Simulation summary

The 99Ru Mössbauer spectrum of B2CuNb2Ru5 [#127] was studied in r2SCAN, where its ⟨δ⟩ relative to Ru metal equals -0.15 mm/s.